When Ca1 Te3 (Im-3m) (wavelength: 633, thickness: 10) is calculated with PBEsol, the minimum principal-axis plasma energy ħω_p,min is 7.33 eV, the photon-energy span of the optically clear window above the lowest-lying plasmon mode is 0.00 eV, the reflectivity R(λ = 633 nm) is 93 %, the Q_LSP (−ε′/ε″) at 633 nm is 8.28, the lightness in CIE L*a*b* colour space is 92 and the a* (+ red, − green) is -4. We ran PBEsol on C6 Ga1 Si1 Sr2 (P-6m2) (wavelength: 800, thickness: 10) and found that its minimum principal-axis plasma energy ħω_p,min is 1.93 eV, its reflectivity R(λ = 800 nm) is 55 %, its Q_LSP (−ε′/ε″) at 800 nm is 0.62, its lightness in CIE L*a*b* colour space is 67, its a* (+ red, − green) is -3 and its b* (yellowness/blueness) is -4. When MgTiPt2 (Fm-3m) (wavelength: 633, thickness: 10) is calculated with PBEsol, the minimum principal-axis plasma energy ħω_p,min is 5.35 eV, the ratio of the two largest principal plasma energies (smaller/larger) is 1, the reflectivity R(λ = 633 nm) is 48 %, the Q_LSP (−ε′/ε″) at 633 nm is 0.00, the lightness in CIE L*a*b* colour space is 75 and the a* (+ red, − green) is 0.00. We ran PBEsol on Al1 Na1 Si3 (I4mm) (wavelength: 300, thickness: 10) and found that its minimum principal-axis plasma energy ħω_p,min is 1.85 eV, its ratio of the two largest principal plasma energies (smaller/larger) is 1, its reflectivity R(λ = 300 nm) is 73 %, its Q_LSP (−ε′/ε″) at 300 nm is 1.11, its lightness in CIE L*a*b* colour space is 78 and its a* (+ red, − green) is 9.